r²SCAN run on SrCaSn6 (P-6m2) finished: PDOS(EF) of strontium 4d orbitals per eV per atom of Sr = 0.26, PDOS(EF) of calcium 3d orbitals per eV per atom of Ca = 0.26, PDOS(EF) of tin 5s orbitals per eV per atom of Sn = 0.080, PDOS(EF) of tin 5p orbitals per eV per atom of Sn = 0.39
r²SCAN run on monoclinic Ag3GaBr2F6 (#12) finished: PDOS(EF) of silver 4d orbitals per eV per atom of Ag = 0.53, PDOS(EF) of gallium 4s orbitals per eV per atom of Ga = 0.002, PDOS(EF) of gallium 4p orbitals per eV per atom of Ga = 0.005, PDOS(EF) of bromine 4p orbitals per eV per atom of Br = 0.86, PDOS(EF) of fluorine 2p orbitals per eV per atom of F = 0.093